Simulation summary

Calculations on barium zinc oxide (P3$_{1}$21) with r2SCAN+rVV10 yield a unit cell volume (Z = 3) of 199.0 Å³.

Calculations on TaSn$_{4}$S$_{6}$Se$_{4}$ (P3m1) with r2SCAN+D3(BJ)-ATM+SOC yield a unit cell volume of 356.0 Å³, a number of formula units Z of 1 and a volume per atom of 23.73 Å³.

With DFT (r2SCAN), we obtain for Zr2TiFe4As4 (Pm) a volume of the unit cell of 179.1 Å³, a number of atoms in the cell of 11 and a volume per atom of 16.28 Å³.

Calculations on CoTiO3 (R-3) with vdW-DF3-opt2 yield a unit cell volume (hexagonal axes, Z = 6) of 302.7 Å³ and a volume per atom of 10.09 Å³.

With DFT-PBEsol, we obtain for GeSi$_{3}$O$_{8}$ (C2) a unit cell volume of 354.6 Å³ and a number of formula units Z of 2.

Calculations on yttrium orthoniobate (P2$_{1}$) with MACE-MPA-0 (machine-learned potential) yield a unit-cell volume (12 atoms) of 150.4 Å³ and a volume per atom of 12.53 Å³.

Calculations on Mg$_{2}$Cd$_{2}$Zn$_{2}$SeS$_{5}$ (P1) with SevenNet-l3i5 (machine-learned potential) yield a volume of the unit cell of 283.6 Å³ and a number of atoms in the cell of 12.

Calculations on TaZr5C4Si2 (P-3m1) with PET-OMat-S (machine-learned potential) yield a unit cell volume (Z = 1) of 177.8 Å³.

With AM05, we obtain for B3P2Sb (P3m1) a volume of the conventional unit cell of 81.51 Å³ and a number of formula units Z of 1.

With SevenNet-0 (machine-learned potential), we obtain for In4AsSb3 (R3m) a conventional cell volume (hexagonal axes) of 834.4 Å³ and a number of formula units Z of 3.

With DFT-PBEsol, we obtain for Al3N2Sb (P3m1) a volume of the conventional unit cell (Z = 2) of 181.3 Å³.

Calculations on FeCo$_{2}$Ge$_{2}$ (Pmma) with DFT (r2SCAN) yield a unit cell volume of 126.6 Å³, a number of formula units Z of 2 and a volume per atom of 12.66 Å³.

With PET-OMAD-S (machine-learned potential), we obtain for fcc Ir (Fm-3m) a cell volume V (4 atoms) of 56.14 Å³ and a volume per atom of 14.03 Å³.

Calculations on Sr$_{2}$Rh$_{2}$GeSi (P4mm) with DFT-PBEsol yield a unit-cell volume of 141.4 Å³ and a number of formula units Z of 1.

With hybrid DFT (HSE06), we obtain for MgSc$_{2}$CSn (P4/mmm) a cell volume V of 90.08 Å³ and a number of formula units Z of 1.

Calculations on sodium technetate(VII) (Fd$\bar{3}$m) with DFT (r2SCAN) yield a volume of the conventional unit cell of 792.0 Å³ and a number of atoms in the cell of 48.

Calculations on Ti2PdAg (Fm-3m) with hybrid DFT (HSE06) yield a unit cell volume of 270.0 Å³ and a number of formula units Z of 4.

Calculations on Pd2PtCu (Imma) with DFT (r2SCAN) yield a volume of the conventional unit cell (16 atoms) of 228.0 Å³.

Calculations on MnPd$_{4}$Al$_{5}$ (P4/mmm) with DFT (r2SCAN) yield a volume of the conventional unit cell (Z = 1) of 142.0 Å³ and a volume per atom of 14.20 Å³.

Calculations on radium dibromide (Pnma) with DFT-PBE yield a volume of the conventional unit cell of 455.2 Å³ and a number of formula units Z of 4.

With DFT (r2SCAN), we obtain for GaAlBSb$_{3}$ (Cm) a volume of the conventional unit cell (12 atoms) of 301.6 Å³.

With hybrid DFT (HSE06), we obtain for PbSiC (Imm2) a unit cell volume (Z = 4) of 221.7 Å³.

With r2SCAN+U, we obtain for NiGaO3 (Pna21) a volume of the conventional unit cell of 394.0 Å³ and a number of formula units Z of 8.

Calculations on BaSrAl4S8 (C222) with PET-MAD-S 1.6 (machine-learned potential) yield a volume of the unit cell of 694.0 Å³, a number of formula units Z of 2 and a volume per atom of 24.78 Å³.

With DFT (r2SCAN), we obtain for double perovskite barium magnesium tungstate (Fm$\bar{3}$m) a volume of the conventional unit cell of 533.2 Å³ and a number of atoms in the cell of 40.

Calculations on NbTi$_{2}$VSi$_{4}$ (Pmm2) with DFT-PBEsol yield a unit cell volume (8 atoms) of 113.7 Å³.

Calculations on Cs$_{4}$Fe$_{2}$S$_{5}$ (P$\bar{1}$) with r2SCAN+rVV10 yield a conventional cell volume (Z = 1) of 363.7 Å³.

Calculations on FePdMn$_{2}$N (P4/mmm) with MACE-MPA-0 (machine-learned potential) yield a unit cell volume of 59.46 Å³, a number of atoms in the cell of 5 and a volume per atom of 11.89 Å³.

With r2SCAN+rVV10, we obtain for Cs3Hg2Br5Cl2 (I4/mmm) a volume of the conventional unit cell of 857.3 Å³ and a number of formula units Z of 2.

With DFT-PBEsol, we obtain for MgLu$_{2}$Ta (Fm$\bar{3}$m) a volume of the unit cell (Z = 4) of 355.8 Å³.

With PET-OMat-S (machine-learned potential), we obtain for Al$_{3}$PAsSb (P3m1) a unit cell volume (6 atoms) of 148.0 Å³.

With hybrid DFT (HSE06), we obtain for lanthanum yttriate (P6/mmm) a cell volume (Z = 2) of 204.3 Å³.